- CdTe(001)/YRh interface: r²SCAN with HSE06 band edges (remark: this method failed its lab check) electron injection barrier -0.03 eV, hole injection barrier 1.28 eV